DFT results

Pb3Se2Te (P2/m, no. 10) by DFT (PBEsol) => cell volume V (12 atoms) 361.3 Å³, volume per atom 30.11 Å³
Al2AsIn2PSb2 (Cm, no. 8) by MACE-MPA-0 (machine-learned potential) => unit cell volume 455.9 Å³, number of formula units Z 2, volume per atom 28.50 Å³
Co7Rh (Imm2, no. 44) by MACE-MPA-0 (machine-learned potential) => volume of the unit cell 183.1 Å³, number of formula units Z 2
Co2La8Rh3 (C2/m, no. 12) by DFT (r2SCAN) => conventional cell volume (26 atoms) 760.2 Å³
lanthanum zirconate (Fd-3m, no. 227) by r2SCANh => cell volume (Z = 8) 1258 Å³
AlB2-type magnesium diboride (P6/mmm, no. 191) by PET-OMAD-S (machine-learned potential) => unit-cell volume (Z = 1) 28.44 Å³
CuGePSe (R3m, no. 160) by SevenNet-l3i5 (machine-learned potential) => conventional cell volume (hexagonal axes, 12 atoms) 251.4 Å³, volume per atom 20.95 Å³
Li2PtTe (Cmcm, no. 63) by r2SCAN+rVV10 => cell volume (16 atoms) 302.7 Å³
CdNa2S2 (P4_2/nmc, no. 137) by DFT (r2SCAN) => cell volume 238.7 Å³, number of formula units Z 2, volume per atom 23.87 Å³
beryllium bromide (Pmc2_1, no. 26) by HSE06+D3 => conventional cell volume 141.1 Å³, number of formula units Z 2
SnSiGe2 (Cm) by PET-OMat-S+D3(BJ) (machine-learned potential) => conventional cell volume 594.7 Å³, number of formula units Z 6, volume per atom 24.78 Å³
Pd2TiZr3 (Amm2, no. 38) by hybrid DFT (HSE06) => cell volume 227.8 Å³, number of formula units Z 2
BiCo4O7Sr (Cmc2_1, no. 36) by PBE+U => unit cell volume (52 atoms) 745.2 Å³
As2Ba2Mg (Cmc2_1, no. 36) by DFT (PBEsol) => volume of the unit cell 631.0 Å³, number of atoms in the cell 20
Fe2O4Pb (P6_3, no. 173) by r2SCAN+U => cell volume V 239.4 Å³, number of formula units Z 2
Ta2V3W (R-3m, no. 166) by r2SCAN+D3(BJ)-ATM => volume of the unit cell (hexagonal axes, 18 atoms) 276.4 Å³, volume per atom 15.36 Å³